nickel selenide (space group #129); PBE+D3(BJ); unit cell volume: 66.69 Å³; number of formula units Z: 2
tetragonal Ni2BaAs2; r²SCAN; unit cell volume: 200.7 Å³; number of formula units Z: 2; volume per atom: 20.07 Å³
NaCa4(BO3)3 (space group Ama2); r²SCAN; unit cell volume: 772.5 Å³; number of formula units Z: 4; volume per atom: 11.36 Å³
AgCu3Mg2Ca6 (space group #107); r2SCAN+SOC; unit cell volume (24 atoms): 614.6 Å³
Sn6AuAg2Ni3Pd3 (space group #146); PET-OMat-S (machine-learned potential); unit cell volume (hexagonal axes, 45 atoms): 838.1 Å³
MoVAlO7 (space group #62); r2SCAN+U; unit cell volume: 561.6 Å³; number of atoms in the cell: 40
hafnium ditelluride (space group #164); rev-vdW-DF2; unit cell volume: 93.26 Å³; number of atoms in the cell: 3
HgCdS2 (space group #160); Stillinger-Weber (force field); unit cell volume (hexagonal axes): 299.9 Å³; number of formula units Z: 3
NaLiTaNbO6 (space group R3); revPBE; unit cell volume (hexagonal axes): 360.1 Å³; number of atoms in the cell: 30
RbO2F2 (space group #12); HSE06; unit cell volume (Z = 2): 197.6 Å³
Y2CeRb3S6 (space group #12); r2SCAN+rVV10; unit cell volume (24 atoms): 668.4 Å³
Sn5SiGe6 (space group #156); PET-OMAD-S (machine-learned potential); unit cell volume (12 atoms): 327.3 Å³; volume per atom: 27.28 Å³